Calculations on AgGa3Al6 [Cmc21] with r²SCAN yield a reflectance (450 nm) of 85 %, a reflectance (550 nm) of 85 %, a reflectance (633 nm) of 85 % and a reflectance (650 nm) of 85 %.
Calculations on InPd2La [P63/mmc] with r²SCAN yield a reflectance (450 nm) of 37 %, a reflectance (550 nm) of 32 %, a reflectance (633 nm) of 55 % and a reflectance (650 nm) of 59 %.